With DFT (PBEsol), we obtain for L10 PtFe a unit cell volume (2 atoms) of 26.97 Å³.
With r2SCAN+rVV10, we obtain for tetragonal K2CdBr2F2 (I4/mmm, no. 139) a unit cell volume of 324.0 Å³, a number of formula units Z of 2 and a volume per atom of 23.14 Å³.
Calculations on Sc3AlN4 (Pm) with PET-OMAD-S (machine-learned potential) yield a unit cell volume of 98.92 Å³, a number of atoms in the cell of 8 and a volume per atom of 12.37 Å³.
With DFT (PBE), we obtain for rhombohedral NiPd (R-3m, no. 166) a unit cell volume (hexagonal axes, 6 atoms) of 80.28 Å³.
Calculations on Ag2Zn2AlGaTe6 (P1) with DFT (r2SCAN) yield a unit cell volume (12 atoms) of 360.4 Å³ and a volume per atom of 30.03 Å³.
With DFT (PBEsol), we obtain for tetragonal Fe2NiSi (P4/mmm, no. 123) a unit cell volume of 43.02 Å³ and a number of formula units Z of 1.
With DFT (PBE), we obtain for Cu2ZnGeTe4 (I-42m) a unit cell volume of 450.1 Å³ and a number of atoms in the cell of 16.
Calculations on trigonal InGaNAs (P3m1, no. 156) with MACE-MPA-0 (machine-learned potential) yield a unit cell volume (Z = 1) of 78.09 Å³.
Calculations on K2Mn5As4 (P-4m2) with DFT (r2SCAN) yield a unit cell volume of 251.1 Å³, a number of atoms in the cell of 11 and a volume per atom of 22.83 Å³.
With MACE-MPA-0 (machine-learned potential), we obtain for LaBi (Pm-3m) a unit cell volume (Z = 1) of 67.50 Å³.
With MS-B86bl, we obtain for tetragonal SrCa2LaRu (P4/mmm, no. 123) a unit cell volume of 187.4 Å³ and a number of formula units Z of 1.
Calculations on orthorhombic V3NiC3 (Cmcm, no. 63) with DFT (PBE) yield a unit cell volume (Z = 4) of 244.4 Å³ and a volume per atom of 8.730 Å³.
With PBEsol+U, we obtain for cubic Sr2ZrGeO6 (Fm-3m, no. 225) a unit cell volume (40 atoms) of 494.4 Å³ and a volume per atom of 12.36 Å³.
Calculations on rhombohedral SrAl2Zn2Ga2 (R-3m, no. 166) with DFT (r2SCAN) yield a unit cell volume (hexagonal axes, 21 atoms) of 414.4 Å³.
With DFT (LDA), we obtain for MnP-type PtSi a unit cell volume (8 atoms) of 116.9 Å³ and a volume per atom of 14.61 Å³.
With DFT (PBEsol), we obtain for rhombohedral YCuF6 (R-3m, no. 166) a unit cell volume (hexagonal axes, 24 atoms) of 261.3 Å³.